Within r²SCAN, Mn₂O₂Se in I4/mmm, #139 is found to have a unit cell volume (10 atoms) of 134.8 Å³. MgGeAs₂ in I-42d, #122 was studied in r²SCAN, where its unit cell volume equals 394.6 Å³, its number of atoms in the cell equals 16 and its volume per atom equals 24.66 Å³. Within r²SCAN, CeBiNpN₂ in I4mm, #107 is found to have a unit cell volume of 212.1 Å³ and a number of formula units Z of 2. Si₃GeC₂ in Cc, #9 was studied in PBEsol, where its unit cell volume equals 318.6 Å³, its number of formula units Z equals 4 and its volume per atom equals 13.27 Å³. TbSb₂ in Cmce, #64 was studied in r²SCAN+rVV10, where its unit cell volume equals 660.0 Å³ and its number of atoms in the cell equals 24. Within r²SCAN, CoNiGeSi in Pmm2, #25 is found to have a unit cell volume (Z = 1) of 47.44 Å³. Within rev-vdW-DF2, Cu2Al2Se3Te in Pm is found to have a unit cell volume of 190.7 Å³, a number of formula units Z of 1 and a volume per atom of 23.83 Å³. Na₄O(SO₄) in I-4, #82 was studied in r²SCAN, where its unit cell volume equals 290.8 Å³ and its number of formula units Z equals 2. K₂ZrCl₄Br₂ in I4/m, #87 was studied in HSE06, where its unit cell volume (18 atoms) equals 572.6 Å³. WPt₂Co in Cmcm, #63 was studied in MACE-MPA-0 (machine-learned potential), where its unit cell volume equals 228.5 Å³, its number of formula units Z equals 4 and its volume per atom equals 14.28 Å³. Within vdW-DF3-opt2, cubic Laves phase LaAl2 in Fd-3m is found to have a unit cell volume of 529.7 Å³ and a number of atoms in the cell of 24. Ga3AlP2As2 in Pm was studied in GFN1-xTB (tight binding), where its unit cell volume equals 181.2 Å³, its number of atoms in the cell equals 8 and its volume per atom equals 22.65 Å³.